First-principles data

1. Sc3Sb2 in Pnma: r²SCAN plasma frequency 1.90 eV, rms Fermi velocity 2.24 ×10⁵ m/s, resistivity times mean free path 32.7 ×10⁻¹⁶ Ω m², lowest plasma frequency 1.52 eV, highest plasma frequency 2.34 eV, resistivity times mean free path along best axis 21.2 ×10⁻¹⁶ Ω m²
2. BaCuS3 in P21: r²SCAN+rVV10 plasma frequency 1.56 eV, rms Fermi velocity 2.04 ×10⁵ m/s, resistivity times mean free path 43.6 ×10⁻¹⁶ Ω m², lowest plasma frequency 1.07 eV, highest plasma frequency 1.95 eV, resistivity times mean free path along best axis 30.0 ×10⁻¹⁶ Ω m²
3. NiPS in P21/c: r²SCAN plasma frequency 3.05 eV, rms Fermi velocity 3.55 ×10⁵ m/s, resistivity times mean free path 20.1 ×10⁻¹⁶ Ω m², lowest plasma frequency 1.52 eV, highest plasma frequency 3.97 eV, resistivity times mean free path along best axis 12.2 ×10⁻¹⁶ Ω m²
4. tetragonal Hf₅MnSb₂ in I4/mcm: r²SCAN plasma frequency 2.96 eV, rms Fermi velocity 3.05 ×10⁵ m/s, resistivity times mean free path 19.3 ×10⁻¹⁶ Ω m², lowest plasma frequency 2.25 eV, highest plasma frequency 4.02 eV, resistivity times mean free path along best axis 11.6 ×10⁻¹⁶ Ω m²
5. Hf6ZrAl in Amm2: r²SCAN plasma frequency 3.02 eV, rms Fermi velocity 2.96 ×10⁵ m/s, resistivity times mean free path 17.2 ×10⁻¹⁶ Ω m², lowest plasma frequency 2.46 eV, highest plasma frequency 3.32 eV, resistivity times mean free path along best axis 14.5 ×10⁻¹⁶ Ω m²
6. orthorhombic BaIn₃Sn in Imm2: r²SCAN plasma frequency 4.51 eV, rms Fermi velocity 9.95 ×10⁵ m/s, resistivity times mean free path 25.5 ×10⁻¹⁶ Ω m², lowest plasma frequency 1.69 eV, highest plasma frequency 6.00 eV, resistivity times mean free path along best axis 15.0 ×10⁻¹⁶ Ω m²
7. cubic AgZr₂S₄ in Fd-3m: r²SCAN plasma frequency 2.70 eV, rms Fermi velocity 3.36 ×10⁵ m/s, resistivity times mean free path 24.7 ×10⁻¹⁶ Ω m²
8. tetragonal TaMnIr₂ in I4/mmm: r²SCAN plasma frequency 2.33 eV, rms Fermi velocity 3.54 ×10⁵ m/s, resistivity times mean free path 36.4 ×10⁻¹⁶ Ω m², lowest plasma frequency 1.93 eV, highest plasma frequency 2.96 eV, resistivity times mean free path along best axis 22.4 ×10⁻¹⁶ Ω m²